Computed values

Cs2KH6N3 [Cm]
functional: PBEsol
mean electronic dielectric constant ε_∞: 2.912
long-wavelength refractive index n_∞ averaged over polarisation directions: 1.706